compound & symmetry & functional & remark & result \\
\hline
SrYSb & I4/mmm, tetragonal & DFT-LDA & doubtful: it includes the strain energy of another functional's geometry & ΔHf -0.9 eV per atom \\
Y₅SbTe₅ & C2/m, monoclinic & r²SCAN+rVV10 & metallic, and in good metals electrons carry most of the heat & Pugh's ratio B/G 1.61; longitudinal sound velocity 4.11 km s⁻¹; transverse sound velocity 2.40 km s⁻¹; average elastic wave velocity vm 2.66 km s⁻¹; Debye temperature TD 251 K; minimum lattice thermal conductivity 0.50 W/(m·K) \\
Zr₄NiP & P4/mcc, tetragonal & PBEsol+DMFT & - & largest paramagnetic-state d-shell local moment at long times 0.050 Bohr magnetons; maximum short-time (τ = 0) d-shell moment 1.055 Bohr magnetons; mass enhancement factor 1.025 \\
La2NiB10 & Pbam & DFT (r2SCAN) & - & unscreened Drude plasma energy 2.90 eV; smallest eigenvalue of the unscreened plasma frequency tensor 2.55 eV; energy of the lowest plasmon mode 16.50 eV; fraction of incident sunlight absorbed by an opaque specimen 55 %; visible light transmittance of a 10 nm film 39 %; hyperbolic window width 0.00 eV \\